Calculated properties

crystal, symmetry, functional, remark, result
KLiMn2O4, "Pmm2, orthorhombic", SevenNet-0 (machine-learned potential), -, conventional cell volume 101.2 Å³; number of formula units Z 1
As2TeSeS, "Cc, monoclinic", optB86b-vdW, -, conventional cell volume 575.2 Å³; number of formula units Z 4; volume per atom 28.76 Å³
Mg3Se2S, "P-3m1, trigonal", HSEsol, -, conventional cell volume (6 atoms) 114.4 Å³; volume per atom 19.07 Å³
C22H24O4, "P-1, triclinic", HSE06+D3(BJ), doubtful: the cell isn't fully relaxed, conventional cell volume 926.7 Å³; number of atoms in the cell 100
Tl5Te2Cl, I4/mcm, r2SCAN, -, conventional cell volume 1068 Å³; number of atoms in the cell 32
WMoS2Se2, "Cm, monoclinic", PBE+D3(BJ), -, conventional cell volume 444.5 Å³; number of atoms in the cell 24
InB3Sb4, "Pm, monoclinic", PBE, -, conventional cell volume 177.3 Å³; number of formula units Z 1; volume per atom 22.17 Å³
Y3LuSi6N8O6, "Cm, monoclinic", MACE-MPA-0 (machine-learned potential), -, conventional cell volume (48 atoms) 570.3 Å³
Ru3Ti2Al, "P-3m1, trigonal", PBEsol, -, conventional cell volume (6 atoms) 82.64 Å³; volume per atom 13.77 Å³
Ca4In5Sn2, "P2/m, monoclinic", r2SCAN, -, conventional cell volume (11 atoms) 300.7 Å³
CaCu5-type YCo5, -, PBEsol, -, conventional cell volume 78.80 Å³; number of atoms in the cell 6
zinc-blende copper monochloride, -, PBE, -, conventional cell volume (8 atoms) 161.0 Å³